{"compound": "CaH2", "space_group": "Fm-3m", "method": "r2SCAN", "net moment [μB/formula unit]": 0.00}
{"compound": "Cr2SiO6", "space_group": "P42/mnm", "method": "r2SCAN", "net moment [μB/formula unit]": 4.00}
{"compound": "Pb16Ti15RuO48", "space_group": "I4mm", "method": "r2SCAN", "remark": "the magnetic order is undecided", "net moment [μB/formula unit]": 2.00}
{"compound": "Mn4Al3Si", "space_group": "P4/mmm", "method": "LDA", "remark": "another spin order may be lower", "net moment [μB/formula unit]": 5.60}
{"compound": "Co5Rh", "space_group": "C2/m", "method": "r2SCAN", "net moment [μB/formula unit]": 10.75}
{"compound": "Sc2Ti3Ge3", "space_group": "P63/mcm", "method": "r2SCAN", "net moment [μB/formula unit]": 0.00}
{"compound": "KAg2VO4", "space_group": "I-42m", "method": "r2SCAN", "net moment [μB/formula unit]": 0.00}
{"compound": "Fe3Co3Ga2", "space_group": "Pmmm", "method": "r2SCAN", "net moment [μB/formula unit]": 12.06}
{"compound": "Li4NiBiO6", "space_group": "C2/c", "method": "r2SCAN", "remark": "another spin order may be lower", "net moment [μB/formula unit]": 1.01}
{"compound": "MgMn2O3", "space_group": "C2/m", "method": "HSE06", "net moment [μB/formula unit]": 0.00}
{"compound": "YBi2Cu3O3Se3", "space_group": "Pmmn", "method": "r2SCAN", "net moment [μB/formula unit]": 0.00}
{"compound": "V2MoP12", "space_group": "C2/c", "method": "PBE", "net moment [μB/formula unit]": 0.00}
{"compound": "Bi3GaNb12O36", "space_group": "Cm", "method": "r2SCANh", "net moment [μB/formula unit]": 0.00}
{"compound": "Al2SiTe", "space_group": "I-42d", "method": "HSE06", "net moment [μB/formula unit]": 0.00}
{"compound": "Sc2ZrFe9", "space_group": "R-3m", "method": "r2SCAN", "net moment [μB/formula unit]": 18.23}
{"compound": "CoRu2Pd3", "space_group": "R32", "method": "r2SCAN", "remark": "another spin order may be lower", "net moment [μB/formula unit]": 2.92}